First-principles data

MnO6SnV in No. 149 by r²SCAN+U+rVV10 => cell volume (Z = 1) 91.71 Å³, volume per atom 10.19 Å³
In2Sc in No. 191 by OFR2 => unit cell volume (3 atoms) 66.97 Å³
CdSe4Zn3 in No. 160 by DFT-PBEsol => unit-cell volume (hexagonal axes) 569.1 Å³, number of atoms in the cell 24
tetragonal strontium titanium oxide in No. 140 by WC => cell volume 236.9 Å³, number of formula units Z 4
Al3Mo2V2 in No. 166 by DFT-r2SCAN => unit cell volume (hexagonal axes, Z = 3) 303.5 Å³
O2SiZn in No. 187 by DFT-r2SCAN => unit cell volume (Z = 20) 1224 Å³
AuGaHg2Te4 in No. 121 by MACE-MPA-0 (machine-learned potential) => volume of the conventional unit cell (Z = 2) 547.5 Å³, volume per atom 34.22 Å³
BaMg27B48 in P-62m by DFT-r2SCAN => cell volume V 849.7 Å³, number of formula units Z 1